Computed values

- Sr2CuTaO6 (I4/m): r2SCAN+U unit cell volume (20 atoms) 249.6 Å³
- Ca2RuH6 (Fm-3m): optB88-vdW cell volume (Z = 4) 371.1 Å³
- iron(II) oxide (I4/mmm): DFT (LDA) (remark: not the ground state) unit-cell volume 37.19 Å³, number of atoms in the cell 4
- SrHg3Ti4O12 (Im-3): DFT-r2SCAN volume of the conventional unit cell (Z = 2) 459.2 Å³, volume per atom 11.48 Å³